Calculated properties

Ca₃AsBr₃ [Pm3̄m] was studied in PET-OMat-S (machine-learned potential), where its cell volume (7 atoms) equals 212.1 Å³.
AlSb [I$\bar{4}$m2, no. 119] was studied in PET-OMat-S (machine-learned potential), where its volume of the unit cell (4 atoms) equals 94.21 Å³ and its volume per atom equals 23.55 Å³.
Within GFN1-xTB (tight binding), Al$_{2}$InAs$_{3}$ [Imm2, no. 44] is found to have a volume of the conventional unit cell (12 atoms) of 273.8 Å³.
HfAg$_{3}$NaS$_{4}$ [P$\bar{4}$3m, no. 215] was studied in r2SCAN+D3(BJ), where its unit cell volume (9 atoms) equals 221.8 Å³ and its volume per atom equals 24.64 Å³.
Within DFT (PBEsol), Ba2CN2Br2 [C2/m] is found to have a volume of the unit cell of 360.6 Å³ and a number of atoms in the cell of 14.
Within PET-OMat-S (machine-learned potential), Mo$_{5}$V$_{3}$ [P4/mmm, no. 123] is found to have a volume of the conventional unit cell (8 atoms) of 118.6 Å³ and a volume per atom of 14.82 Å³.
LaCu2GeSi [I4mm] was studied in vdW-DF3-opt2, where its volume of the unit cell equals 173.6 Å³, its number of atoms in the cell equals 10 and its volume per atom equals 17.36 Å³.
SnAgSc [F$\bar{4}$3m, no. 216] was studied in PET-OMAD-S (machine-learned potential), where its unit cell volume equals 264.9 Å³ and its number of atoms in the cell equals 12.
Within DFT (r2SCAN), CaBa$_{3}$Te$_{2}$S$_{3}$ [P6$_{3}$/mcm, no. 193] is found to have a unit cell volume (18 atoms) of 566.8 Å³.
Within hybrid DFT (HSE06), Ba3LaBi3 [R3c] is found to have a volume of the conventional unit cell (hexagonal axes, 42 atoms) of 1718 Å³.
ZrTiNi6 [Cmmm] was studied in EAM (force field), where its unit-cell volume equals 199.5 Å³ and its number of atoms in the cell equals 16.
Within HSE06+D3, GaAsSe$_{3}$ [Cmc2$_{1}$, no. 36] is found to have a unit cell volume of 429.4 Å³ and a number of atoms in the cell of 20.
Within DFT (r2SCAN), Ca6PdAg3 [P21/m] is found to have a cell volume V of 591.4 Å³ and a number of formula units Z of 2.
Within DFT (PBEsol), SnPb$_{2}$Sr [P4/mmm, no. 123] is found to have a unit cell volume (Z = 1) of 117.0 Å³.
Within DFT (r2SCAN), Nb4WSi3 [I4/mcm] is found to have a cell volume V of 500.2 Å³, a number of formula units Z of 4 and a volume per atom of 15.63 Å³.
MgCa$_{2}$NAs [P4/mmm, no. 123] was studied in DFT (PBEsol), where its unit cell volume equals 94.11 Å³, its number of formula units Z equals 1 and its volume per atom equals 18.82 Å³.
WNb$_{7}$Li$_{24}$O$_{32}$ [Cm, no. 8] was studied in DFT (r2SCAN), where its cell volume V (128 atoms) equals 1183 Å³ and its volume per atom equals 9.240 Å³.
Within r2SCAN+rVV10, Sn$_{2}$ZrSe$_{6}$ [I4/mmm, no. 139] is found to have a volume of the unit cell (Z = 2) of 450.2 Å³.
FePt3 [Pmmm] was studied in SevenNet-l3i5 (machine-learned potential), where its unit-cell volume (4 atoms) equals 59.35 Å³ and its volume per atom equals 14.84 Å³.
Within PBE+U, NiIrCa$_{3}$O$_{7}$ [I4mm, no. 107] is found to have a unit cell volume of 299.8 Å³ and a number of formula units Z of 2.
C$_{4}$H$_{6}$N$_{4}$O$_{3}$S$_{2}$ [P$\bar{1}$, no. 2] was studied in HSE06+D3(BJ), where its unit-cell volume equals 407.9 Å³ and its number of formula units Z equals 2.
Within r2SCAN+D4, TiGeTe$_{4}$ [Cmc2$_{1}$, no. 36] is found to have a cell volume (Z = 4) of 687.4 Å³.
Within DFT (r2SCAN), AlMgSc [P6$_{3}$/mmc, no. 194] is found to have a cell volume of 123.2 Å³, a number of atoms in the cell of 6 and a volume per atom of 20.53 Å³.
Within r2SCAN+rVV10, BaCaZr₂O₆ [Cmmm] is found to have a unit cell volume (20 atoms) of 280.6 Å³.